formula & symmetry & system & theory & remark & result \\
\hline
SrNi(CN)4·5H2O & C2/m & - & r2SCAN+rVV10 & - & elastic stiffness constant C$_{11}$ 87.3 GPa; elastic stiffness constant C$_{12}$ 19.8 GPa; elastic stiffness constant C$_{13}$ 18.3 GPa; elastic stiffness constant C$_{22}$ 84.9 GPa; elastic stiffness constant C$_{23}$ 13.3 GPa; elastic stiffness constant C$_{33}$ 27.9 GPa \\
Ac$_{3}$SbN$_{2}$ & Cmcm & - & r2SCAN+rVV10 & - & energy separation between the two highest valence bands 0.11 eV \\
CaRuRhC$_{2}$ & I$\bar{4}$m2 & - & DFT (r2SCAN) & - & reflectance at 450 nm 36 %; reflectance at 550 nm 39 %; reflectance at 633 nm 41 %; reflectance at 650 nm 41 % \\
thallium(I) orthovanadate & Imm2 & hole carriers & r2SCAN with spin–orbit coupling & - & maximum S²σ/τ at 300 K 9.4 ×10¹⁰ W/(m K² s); maximum S²σ/τ at 600 K 29 ×10¹⁰ W/(m K² s); maximum S²σ/τ at 900 K 43 ×10¹⁰ W/(m K² s) \\
SrNiPdAs$_{2}$ & I4/mmm & - & DFT (r2SCAN) & - & strontium electric field gradient (V$_{zz}$) -0.12 ×10²¹ V/m²; Sr-site field-gradient asymmetry parameter 0.00; Sr NQCC (absolute value) 0.901 MHz; maximum strontium nuclear quadrupole resonance (NQR) frequency 0.150 MHz; nickel electric field gradient (V$_{zz}$) -1.56 ×10²¹ V/m²; Ni-site field-gradient asymmetry parameter 0.00 \\
C5H11Cl2N3 & P21 & - & r2SCAN+rVV10 & - & elastic stiffness constant C$_{46}$ 0.4 GPa \\
Mg$_{2}$RhIn$_{3}$ & P6$_{3}$/mmc & - & DFT (r2SCAN) & - & product of resistivity and electron mean free path along the least favourable axis 16.1 ×10⁻¹⁶ Ω m² \\
a-Hf$_{0.35}$Ti$_{0.34}$Sc$_{0.31}$O$_{1.845}$ & - & - & r2SCAN+rVV10 & a learned potential made the glass & dens. 6.027 g/cc; Young's modulus (Y) 133.653 GPa; cation coordination number (mean) 6.090; average bond length 2.061 Å; formation energy -3.611 eV atom⁻¹ \\
film of orthorhombic CaTi$_{2}$O$_{4}$(001) on tetragonal MoSi$_{2}$(001) & - & - & r2SCAN+rVV10 & - & ideal work of separation (W$_{sep}$) 1.96 J/m^2; shortest interfacial contact distance 1.72 Å; work function of the film minus that of the substrate -1.69 eV \\
Th$_{2}$NiP$_{2}$ & P6$_{3}$/mmc & (20$\bar{2}$3) surface plane, spin polarisation off & DFT (r2SCAN) & - & surface energy per unit area 1.54 J/m^2 \\
La$_{6}$Al$_{3}$Se$_{14}$ & P3 & - & r2SCAN+rVV10 & - & mean La Bader volume 21.5 Å³; mean Al Bader volume 5.9 Å³; mean Se Bader volume 32.5 Å³ \\
P4mm BaTiO3(100) on Cmc21 Cs2S3(010) & - & - & r2SCAN+rVV10 with HSE06 band edges & - & valence band offset ΔE$_{v}$ (positive if lower in the substrate) -1.54 eV; conduction band offset ΔE$_{c}$ (positive if lower in the substrate) -0.67 eV \\
YInSe$_{3}$ & R3m & - & hybrid DFT (HSE06) & - & calculated bandgap energy 1.49 eV \\
C$_{4}$H$_{5}$N$_{5}$O$_{4}$ & Pc & - & r2SCAN+rVV10 & - & n(C 2p) per atom summed over filled states 2.4; barycentre of the filled part of the C 2p band referenced to the valence band edge E$_{v}$ -5.40 eV; n(H 1s) per atom summed over filled states 0.6; barycentre of the filled part of the H 1s band referenced to the valence band edge E$_{v}$ -5.88 eV; n(O 2p) per atom summed over filled states 4.4; barycentre of the filled part of the O 2p band referenced to the valence band edge E$_{v}$ -3.89 eV \\
bismuth telluride chloride & P6$_{3}$mc & - & r2SCAN and r2SCAN+rVV10 & signs depend on the cell's orientation & electronic contribution to the Pockels coefficient r$_{51}$ -0.08 pm/V; electronic contribution to the Pockels coefficient r$_{33}$ -3.29 pm/V; electronic contribution to the Pockels coefficient r$_{13}$ -0.04 pm/V \\
Mg2GeS4 & Pnma & - & DFT (r2SCAN) & - & modulus of rigidity (G) 32 GPa; Young's modulus (Y) 81 GPa \\
Lu$_{3}$Sc$_{3}$Al$_{2}$N & Fmm2 & - & DFT (PBEsol) & - & heat of formation -0.66 eV atom⁻¹ \\
MgZnSeS & P3m1 & lithium at the magnesium position & derived from HSE06, and from the study of a defect (r2SCAN, against HSE06's band edges, with one trapped carrier's self-interaction removed) & - & energy separation between the dopant's acceptor level and the closer band edge 0.49 eV \\
RbNaHg2I6 & R3 & - & r2SCAN+rVV10 & - & formation energy relative to the convex hull 58 meV/atom; cohesive energy 2.00 eV atom⁻¹; crystallographic density D$_{x}$ 4.93 g/cc; formation energy per atom including spin-orbit coupling -0.781 eV atom⁻¹ \\
CoRhBi2 & Pmm2 & - & r2SCAN+rVV10 & - & heat of formation 0.17 eV atom⁻¹ \\
4H-silicon carbide & - & complex formed by gallium at the silicon position and titanium at the silicon position & DFT (r2SCAN) & - & ε(0/−1) − E$_{v}$ 0.07 eV \\
Sr$_{2}$Pd$_{3}$PtZn$_{4}$ & P$\bar{4}$m2 & - & DFT (r2SCAN) & - & interband contribution to ε$_{2}$ at 3 eV 7.6; interband contribution to ε$_{2}$ at 5 eV 3.6 \\
Pd$_{9}$Au$_{2}$Zn & P4/mmm & platinum at the palladium position (site 2 of 4), site fraction 1/36 & r2SCAN+D3(BJ)-ATM & doubtful: it includes the strain energy of another functional's geometry & substitutional energy 0.11 eV \\
Rh$_{6}$IrPt & P4/mmm & - & DFT (r2SCAN) & - & energy width ΔE of the hyperbolic window 0.00 eV; absorptive part ε$_{2}$ of the interband dielectric function averaged from 800 to 2500 nm 74 \\